Simulation summary

tetragonal LaLuV2O8 [I-4m2] by PBEsol → cell volume V 330.4 Å³, number of atoms in the cell 24